| Compound | Space group | Case | Functional | Remark | Result |
|---|---|---|---|---|---|
| Nb2 O14 S3 | #33 | point defect N_O, at (0.21, 0.47, 0.04), Wyckoff 4a | r2SCAN with HSE06 band edges | further charges may be stable | zero-phonon line for electron capture in charge state 0 2.42 eV; E_rel (e⁻ capture at q = 0) 1.28 eV; mean energy of the phonons coupled to electron capture by a center of charge 0 83 meV; Huang–Rhys factor S (lower bound, electron capture, q = 0) 15.4; classical energy barrier to non-radiative electron capture by the defect in charge state 0 0.25 eV; luminescence peak if a centre of charge 0 captures an electron radiatively 1.14 eV |
| Bi3 Lu1 O6 | #148 | point defect F_O, Wyck. 18f, x/a = 0.02, y/b = 0.17, z/c = 0.87 | r2SCAN with HSE06 band edges | - | 0–0 transition energy for hole capture starting from charge state 0 2.77 eV; relaxation energy for hole capture in charge state 0 1.48 eV; average vibrational quantum for hole capture by a center of charge 0 30 meV; S (Huang–Rhys, lower bound) for h⁺ capture at q = 0 50.2 |
| Cs3 Pm1 Pr2 S6 | #12 | point defect Pr_Cs, at (0, 0, 0), Wyckoff 2a | r2SCAN+rVV10 with HSE06 band edges | further charges may be stable | 0–0 transition energy for hole capture starting from charge state +1 2.45 eV; relaxation energy for hole capture in charge state +1 0.50 eV; average vibrational quantum for hole capture by a center of charge +1 23 meV; S (Huang–Rhys, lower bound) for h⁺ capture at q = +1 21.5; ΔEb (classical, nonradiative hole capture, q = +1) 1.89 eV; PL peak position for radiative hole capture by the +1 charge state 1.95 eV |
| magnesium monosulfide | #160 | point defect F_S, at (0, 0, 0.53), Wyckoff 3a | r2SCAN with HSE06 band edges | - | 0–0 transition energy for hole capture starting from charge state 0 3.70 eV; relaxation energy for hole capture in charge state 0 1.16 eV; average vibrational quantum for hole capture by a center of charge 0 32 meV; S (Huang–Rhys, lower bound) for h⁺ capture at q = 0 36.9; ΔEb (classical, nonradiative hole capture, q = 0) 1.39 eV; PL peak position for radiative hole capture by the 0 charge state 2.54 eV |
| Ga1 In1 S3 | #36 | point defect Sn_In | r2SCAN+rVV10 with HSE06 band edges | - | 0–0 transition energy for hole capture starting from charge state 0 1.94 eV; relaxation energy for hole capture in charge state 0 0.43 eV; average vibrational quantum for hole capture by a center of charge 0 32 meV; S (Huang–Rhys, lower bound) for h⁺ capture at q = 0 13.4; ΔEb (classical, nonradiative hole capture, q = 0) 1.32 eV; PL peak position for radiative hole capture by the 0 charge state 1.51 eV |
| B₂O₄Pd | I4̄2d, tetragonal | Er dopant on a Pd site, site 4a at 0 0 0 | r2SCAN with HSE06 band edges | further charges may be stable | 0–0 transition energy for hole capture starting from charge state 0 2.19 eV; relaxation energy for hole capture in charge state 0 0.57 eV; average vibrational quantum for hole capture by a center of charge 0 96 meV; S (Huang–Rhys, lower bound) for h⁺ capture at q = 0 5.9; ΔEb (classical, nonradiative hole capture, q = 0) 1.15 eV; PL peak position for radiative hole capture by the 0 charge state 1.62 eV |
| Bi2 O21 S6 | #2 | point defect Sn_Bi, Wyckoff position 2i (0.09, 0.09, 0.27) | r2SCAN+rVV10 with HSE06 band edges | - | zero-phonon line for electron capture in charge state 0 3.73 eV; E_rel (e⁻ capture at q = 0) 1.38 eV; mean energy of the phonons coupled to electron capture by a center of charge 0 75 meV; classical energy barrier to non-radiative electron capture by the defect in charge state 0 1.00 eV; luminescence peak if a centre of charge 0 captures an electron radiatively 2.35 eV; emission FWHM at room temperature for electron capture in charge state 0 0.80 eV |
| cubic gallium monoarsenide | - | point defect Mo_i | DD-RSH-CAM | - | 0–0 transition energy for hole capture starting from charge state 0 0.98 eV; relaxation energy for hole capture in charge state 0 0.18 eV; average vibrational quantum for hole capture by a center of charge 0 25 meV; S (Huang–Rhys, lower bound) for h⁺ capture at q = 0 7.1; ΔEb (classical, nonradiative hole capture, q = 0) 0.90 eV; PL peak position for radiative hole capture by the 0 charge state 0.80 eV |
| discandium trisulfide | #70 | point defect v_Sc, Wyckoff position 16g (0.12, 0.12, 0.38) | r2SCAN with HSE06 band edges | - | 0–0 transition energy for hole capture starting from charge state 0 1.21 eV; ΔEb (classical, nonradiative hole capture, q = 0) 0.00 eV |
| Ba3 O6 Pt1 Zn1 | #167 | point defect N_O | r2SCAN with HSE06 band edges | - | zero-phonon line for electron capture in charge state 0 2.43 eV |
| β-platinic oxide | #58 | point defect Ni_Pt | r2SCAN with HSE06 band edges | further charges may be stable | zero-phonon line for electron capture in charge state 0 1.03 eV; E_rel (e⁻ capture at q = 0) 0.07 eV; luminescence peak if a centre of charge 0 captures an electron radiatively 0.96 eV; emission FWHM at room temperature for electron capture in charge state 0 0.15 eV |
| C8H8O2 | #14 | point defect v_H, Wyckoff 4e, x = 0.39, y = 0.67, z = 0.68 | r2SCAN+rVV10 with HSE06 band edges | - | 0–0 transition energy for hole capture starting from charge state -1 1.90 eV; relaxation energy for hole capture in charge state -1 0.62 eV; average vibrational quantum for hole capture by a center of charge -1 59 meV; ΔEb (classical, nonradiative hole capture, q = -1) 0.66 eV; PL peak position for radiative hole capture by the -1 charge state 1.28 eV; PL band width W(300 K) for hole capture by the -1 state 0.50 eV |
| C7H10Al3FNO12P3 | #2 | point defect v_O, Wyckoff position 2i (0.35, 1.0, 0.81) | r2SCAN+rVV10 with HSE06 band edges | - | 0–0 transition energy for hole capture starting from charge state 0 2.91 eV; relaxation energy for hole capture in charge state 0 1.69 eV; average vibrational quantum for hole capture by a center of charge 0 77 meV; S (Huang–Rhys, lower bound) for h⁺ capture at q = 0 22.0; ΔEb (classical, nonradiative hole capture, q = 0) 0.22 eV; PL peak position for radiative hole capture by the 0 charge state 1.22 eV |
| ordered CdTe0.875Se0.125 | #216 | point defect Te_Cd, Wyckoff 16e, x = 0.62, y = 0.62, z = 0.62 | DFT-HSE06 | further charges may be stable | zero-phonon line for electron capture in charge state +1 1.15 eV; E_rel (e⁻ capture at q = +1) 0.54 eV; mean energy of the phonons coupled to electron capture by a center of charge +1 13 meV; classical energy barrier to non-radiative electron capture by the defect in charge state +1 0.17 eV; luminescence peak if a centre of charge +1 captures an electron radiatively 0.61 eV; emission FWHM at room temperature for electron capture in charge state +1 0.40 eV |
| SrCa4P8 | C2/m | C on P's site, site 4i at 0.45 0 0.34 | r2SCAN with HSE06 band edges | - | zero-phonon line for electron capture in charge state 0 1.16 eV; E_rel (e⁻ capture at q = 0) 0.40 eV; mean energy of the phonons coupled to electron capture by a center of charge 0 32 meV; Huang–Rhys factor S (lower bound, electron capture, q = 0) 12.4; classical energy barrier to non-radiative electron capture by the defect in charge state 0 0.36 eV; luminescence peak if a centre of charge 0 captures an electron radiatively 0.76 eV |
| Hf2 Mg1 O5 | #63 | point defect Mg_Hf | r2SCAN with HSE06 band edges | further charges may be stable | zero-phonon line for electron capture in charge state -1 4.58 eV; E_rel (e⁻ capture at q = -1) 1.43 eV; mean energy of the phonons coupled to electron capture by a center of charge -1 53 meV; Huang–Rhys factor S (lower bound, electron capture, q = -1) 26.8; classical energy barrier to non-radiative electron capture by the defect in charge state -1 1.74 eV; luminescence peak if a centre of charge -1 captures an electron radiatively 3.15 eV |
| CNAS (Ca3Al3NbSi2O14) | - | point defect Ti_Nb | r2SCAN with HSE06 band edges | further charges may be stable | zero-phonon line for electron capture in charge state 0 3.93 eV; E_rel (e⁻ capture at q = 0) 1.43 eV; mean energy of the phonons coupled to electron capture by a center of charge 0 63 meV; Huang–Rhys factor S (lower bound, electron capture, q = 0) 22.5; classical energy barrier to non-radiative electron capture by the defect in charge state 0 1.10 eV; luminescence peak if a centre of charge 0 captures an electron radiatively 2.51 eV |
| KHfS2F | P21/m | interstitial S | r2SCAN with HSE06 band edges | - | zero-phonon line for electron capture in charge state +2 2.05 eV; classical energy barrier to non-radiative electron capture by the defect in charge state +2 0.02 eV |
| Ba1 O7 Si2 Zn2 | #63 | point defect v_Zn | r2SCAN with HSE06 band edges | further charges may be stable | zero-phonon line for electron capture in charge state -1 3.02 eV; E_rel (e⁻ capture at q = -1) 1.36 eV; mean energy of the phonons coupled to electron capture by a center of charge -1 74 meV; Huang–Rhys factor S (lower bound, electron capture, q = -1) 18.5; classical energy barrier to non-radiative electron capture by the defect in charge state -1 0.51 eV; luminescence peak if a centre of charge -1 captures an electron radiatively 1.66 eV |
| cubic yttrium sesquioxide | #206 | point defect B_O | DFT-HSE06 | further charges may be stable | 0–0 transition energy for hole capture starting from charge state +2 3.56 eV; relaxation energy for hole capture in charge state +2 0.96 eV; average vibrational quantum for hole capture by a center of charge +2 57 meV; S (Huang–Rhys, lower bound) for h⁺ capture at q = +2 17.0; ΔEb (classical, nonradiative hole capture, q = +2) 1.74 eV; PL peak position for radiative hole capture by the +2 charge state 2.59 eV |
| xenotime yttrium(III) phosphate | - | point defect Zr_Y | r2SCAN with HSE06 band edges | - | 0–0 transition energy for hole capture starting from charge state 0 5.18 eV; relaxation energy for hole capture in charge state 0 0.93 eV; average vibrational quantum for hole capture by a center of charge 0 94 meV; S (Huang–Rhys, lower bound) for h⁺ capture at q = 0 9.9; ΔEb (classical, nonradiative hole capture, q = 0) 4.86 eV; PL peak position for radiative hole capture by the 0 charge state 4.25 eV |
| zinc-blende ZnSe | F-43m | Se on Zn's site | DFT-HSE06 | - | zero-phonon line for electron capture in charge state +1 1.77 eV; E_rel (e⁻ capture at q = +1) 0.50 eV; mean energy of the phonons coupled to electron capture by a center of charge +1 23 meV; classical energy barrier to non-radiative electron capture by the defect in charge state +1 0.82 eV; luminescence peak if a centre of charge +1 captures an electron radiatively 1.27 eV; emission FWHM at room temperature for electron capture in charge state +1 0.39 eV |
| Ba2 S4 Ti1 | #62 | point defect Cl_S, 4c lattice site at (0.02, 0.25, 0.91) in reduced coordinates | r2SCAN+rVV10 with HSE06 band edges | further charges may be stable | 0–0 transition energy for hole capture starting from charge state 0 2.25 eV; relaxation energy for hole capture in charge state 0 0.50 eV; average vibrational quantum for hole capture by a center of charge 0 36 meV; S (Huang–Rhys, lower bound) for h⁺ capture at q = 0 13.8; ΔEb (classical, nonradiative hole capture, q = 0) 1.51 eV; PL peak position for radiative hole capture by the 0 charge state 1.75 eV |
| γ-Y2Si2O7 | P21/c | Mg on Y's site | r2SCAN with HSE06 band edges | further charges may be stable | zero-phonon line for electron capture in charge state 0 5.03 eV; E_rel (e⁻ capture at q = 0) 1.44 eV; mean energy of the phonons coupled to electron capture by a center of charge 0 73 meV; Huang–Rhys factor S (lower bound, electron capture, q = 0) 19.6; classical energy barrier to non-radiative electron capture by the defect in charge state 0 2.23 eV; luminescence peak if a centre of charge 0 captures an electron radiatively 3.59 eV |